First-principles data

Ga2O3 (Pnma) / PBEsol / unit cell volume 236.1 Å³ / number of atoms in the cell 20 / volume per atom 11.81 Å³
In4Bi (C2/m) / PET-OMAD-S (machine-learned potential) / unit cell volume 268.7 Å³ / number of atoms in the cell 10